Calculated properties

Crystal, Symmetry, System, Functional, Result
CaB6O10, #14, -, r²SCAN, mean electron mass 0.67 electron masses
C7H7Br2N, #14, -, r2SCAN+rVV10 shifted to the HSE06 gap, onset of direct absorption at 1 per μm 4.45 eV; calculated onset above band gap 0.05 eV; onset of direct absorption at 10 per μm 4.58 eV; direct absorption at 589 nm 0.00 per μm; efficiency of an ideal solar cell 0.5 μm thick by direct absorption 0.0 %
L12 YPt3, Pm-3m, -, r²SCAN, shear modulus 76 GPa; Young's modulus 201 GPa
SnO, Pca21, -, r2SCAN+rVV10 and r2SCAN, largest shear thickness coupling k2 7.9 %; largest clamped film e31f 0.46 C/m²; largest harvesting figure 1.9 GPa
Rh6MnMg4P6, #229, -, GGA-PBEsol, net moment 0.04 μB per atom
LaZnPS, R-3m, -, PET-MAD-S 1.6 (machine-learned potential), volume 23.4 Å³ per atom
Ir3Si5, #14, "Al incorporated on the Si sublattice (Al_Si), crystallographic site 4e at (0.14, 0.11, 0.89), synthesis conditions most favoring the defect", r2SCAN with HSE06 band edges, formation energy with Fermi level at valence band top (charge 0) 0.55 eV; formation energy with Fermi level at valence band top (charge -1) 0.57 eV
In2NiGeO6, #146, -, r2SCAN+U, bulk modulus 179 GPa
InHg2AgSe4, #121, "biaxial ε_∥ = -1%, (001) plane", GGA-PBEsol, "energy relative to the unstrained cell 0.696 meV/atom; mean in-plane stress, positive in tension -0.381 GPa"
NiCoMg14, #38, -, r²SCAN, site moments (Co) 1.77 μB; site moments (Ni) 0.10 μB
C20H14N2S6, #14, at 1.5 GPa, PET-MAD-S 1.6+D3(BJ) (machine-learned potential), lowest optical phonon at the zone centre (negative if imaginary) 40.14 cm⁻¹
Nb6NaO15F, #38, -, r²SCAN, electron mass (along a) 0.46 m_e; electron mass (along c) 2.5 m_e; electron mass (along b) 3.1 m_e
BeMgSi2P4, #82, O incorporated on the P sublattice (O_P), HSE, transition level above valence band (+1/0) 1.30 eV; transition level below conduction band (+1/0) 0.68 eV; transition level above valence band (0/-1) 1.31 eV; transition level below conduction band (0/-1) 0.67 eV
Zn2AuSc3, #164, -, r²SCAN, states at the Fermi level 0.63 per eV per atom
MnDyO3, #62, -, r2SCAN+U, mean electron mass 1.50 electron masses
C10H16CoO10, P-1, -, r2SCAN+U+rVV10, electron density of states mass 12 m_e; effective density of conduction states at 300 K 1.1e+21 per cm³; distance to the next conduction band of its spin 0.11 eV; distance to the conduction bottom of the other spin 0.17 eV; hole mass 6.6 m_e; hole density of states mass 6.4 m_e